DFT results

CuIn4MnS8 [R3m], at 300 K / DFT-r2SCAN / force from third-order IFCs as % of that from second-order IFCs at classical thermal displacements: 20 / percentage of the inverse lifetime of heat-carrying phonons due to four-phonon collisions: 7 / percentage of lattice thermal conductivity from wave-like tunnelling: 7
ZnCo4O8 [C2/m], at 600 K / r2SCAN+U / force from third-order IFCs as % of that from second-order IFCs at classical thermal displacements: 19 / percentage of the inverse lifetime of heat-carrying phonons due to four-phonon collisions: 21 / percentage of lattice thermal conductivity from wave-like tunnelling: 16
FeMnS2 [P-4m2], at 300 K / r2SCAN+rVV10 / force from third-order IFCs as % of that from second-order IFCs at classical thermal displacements: 21 / percentage of the inverse lifetime of heat-carrying phonons due to four-phonon collisions: 18 / percentage of lattice thermal conductivity from wave-like tunnelling: 1
Cu2GeSe3 [Cc], at 300 K / DFT-r2SCAN / force from third-order IFCs as % of that from second-order IFCs at classical thermal displacements: 23 / percentage of the inverse lifetime of heat-carrying phonons due to four-phonon collisions: 12
P6Si2Sr5 [Pbam], at 300 K / r2SCAN+rVV10 / force from third-order IFCs as % of that from second-order IFCs at classical thermal displacements: 19 / percentage of the inverse lifetime of heat-carrying phonons due to four-phonon collisions: 5 / percentage of lattice thermal conductivity from wave-like tunnelling: 5
La2NiO4 [P42/ncm], at 300 K / r2SCAN+U / force from third-order IFCs as % of that from second-order IFCs at classical thermal displacements: 14 / percentage of the inverse lifetime of heat-carrying phonons due to four-phonon collisions: 11 / percentage of lattice thermal conductivity from wave-like tunnelling: 25
AgIn2PSe2 [I-4m2], at 300 K / r2SCAN+rVV10 / force from third-order IFCs as % of that from second-order IFCs at classical thermal displacements: 21 / percentage of the inverse lifetime of heat-carrying phonons due to four-phonon collisions: 39 / percentage of lattice thermal conductivity from wave-like tunnelling: 8
gamma-O2Te, at 600 K / DFT-r2SCAN / force from third-order IFCs as % of that from second-order IFCs at classical thermal displacements: 21 / percentage of the inverse lifetime of heat-carrying phonons due to four-phonon collisions: 19 / percentage of lattice thermal conductivity from wave-like tunnelling: 26